DFT results

| Crystal | Space group | Case | Theory | Remark | Result |
|---|---|---|---|---|---|
| Na2CeSbS4 | P2/m, no. 10 | - | r2SCAN shifted to the HSE06 gap | - | theoretical onset above band gap 0.29 eV; onset of direct absorption at 10 per μm 4.05 eV; direct absorption at 589 nm 0.00 per μm; efficiency of an ideal solar cell 0.5 μm thick by direct absorption 12.0 % |
| In2Al4N3As3 | Cm, no. 8 | - | PET-OMAD-S (machine-learned potential) | - | shear modulus (Hill average) 32.62 GPa; Young's modulus (Hill average) 87.78 GPa; Poisson's ratio (Hill average) 0.346; longitudinal speed of sound in a polycrystal 5.364 km/s; transverse speed of sound in a polycrystal 2.606 km/s; elastic Debye temperature 336.3 K |
| BaAgAu2 | R-3m | - | DFT-r2SCAN | - | volume 26.5 Å³ per atom |
| ZnSi64 | P-43m | - | DFT-r2SCAN | - | hydrostatic bulk modulus 95.4 GPa |
| intermetallic La3Ni | Pnma, no. 62 | - | DFT-r2SCAN | - | nearest neighbours (La–Ni) 2.77 Å |
| Sc3S2 | R-3m | -4.5% biaxial strain in the (10-10) plane | SCAN | doubtful: the average over energy may be far from the value at the Fermi level itself, and can even change the other way | density of states within about 0.2 eV of the Fermi level 0.832 states/eV per atom |
| NaGaTe2 (sodium gallium telluride) | I4/mcm, no. 140 | - | DFT-r2SCAN | - | volume 29.1 Å³ per atom |
| MgRuO4 (magnesium ruthenium oxide) | P2/c, no. 13 | - | DFT-r2SCAN | - | shear modulus 67.0 GPa; Young's modulus 174 GPa; Poisson ratio 0.30; density 4.89 g/cm³; hydrostatic bulk modulus 144 GPa; universal anisotropy index 0.60 |